Sn₈RhLa₂ (space group P4/mmm, No. 123)
functional: r2SCAN
enthalpy of formation: -0.49 eV atom⁻¹